First-principles data

BaIn2Ga2 (I4/mmm), (100) surface, 4.7 Å film by r2SCAN meta-GGA -> mean nearest-neighbour (NN) spacing 2.875 Å, film thickness measured between the outermost atomic centers 2.765 Å, min. internuclear distance 2.581 Å
In4IrCa (Pmma), (001) surface, 22.3 Å film by r2SCAN meta-GGA -> mean nearest-neighbour (NN) spacing 2.810 Å, film thickness measured between the outermost atomic centers 20.57 Å, min. internuclear distance 2.617 Å
V2TaC2 (Immm), on the lattice of ZrV2C2 by r2SCAN meta-GGA -> mean nearest-neighbour (NN) spacing 2.073 Å, Ta-site bond length averaged over the 4 nearest neighbours 2.246 Å
InMnNO (Pmc2_1), on the lattice of MgInNO by r2SCAN meta-GGA -> mean nearest-neighbour (NN) spacing 2.056 Å, Mn-site bond length averaged over the 4 nearest neighbours 2.052 Å
In3Ga3P4Sb2 (P3m1), +4.5% shear strain between [11-20] and [1-100] by r2SCAN meta-GGA -> mean nearest-neighbour (NN) spacing 2.487 Å, shortest Ga–neighbor distance in the first coordination shell 2.356 Å, maximum first-shell Ga–neighbour separation r_max 2.654 Å
Cu4Zn5 (I4/mmm), on the lattice of Au5Cu4 by r2SCAN meta-GGA -> mean nearest-neighbour (NN) spacing 2.671 Å, Zn-site bond length averaged over the 12 nearest neighbours 2.791 Å
CaAs (P-62m), (10-10) surface, 18.0 Å film by r2SCAN meta-GGA -> mean nearest-neighbour (NN) spacing 2.785 Å, film thickness measured between the outermost atomic centers 15.85 Å, min. internuclear distance 2.479 Å
RuTaTi4 (C2/m), (010) surface, 11.1 Å film by r2SCAN meta-GGA -> mean nearest-neighbour (NN) spacing 2.588 Å, film thickness measured between the outermost atomic centers 9.085 Å, min. internuclear distance 2.526 Å
Co2NiCu2 (I4mm), (110) surface, 6.9 Å film by GGA-PBEsol -> mean nearest-neighbour (NN) spacing 2.380 Å, film thickness measured between the outermost atomic centers 5.244 Å, min. internuclear distance 2.303 Å
In4ScY3, (110) film, about 10 Å thick, with Zn for the outermost In by GGA-PBEsol -> mean nearest-neighbour (NN) spacing 3.015 Å, vertical distance between the top and bottom atoms 7.696 Å, substituent–host NN distance in the slab 2.808 Å
PdCo4Sc5 (P4/mmm) by r2SCAN meta-GGA (remark: doubtful: the cells may be in different spin or electronic states, so their differences needn't come from the stated change) -> mean nearest-neighbour (NN) spacing 2.697 Å, unit-cell edge length a 3.087 Å
AlCuAuZr (F-43m), on the lattice of ZrNiCuAl by r2SCAN meta-GGA -> mean nearest-neighbour (NN) spacing 2.658 Å, Au-site bond length averaged over the 8 nearest neighbours 2.658 Å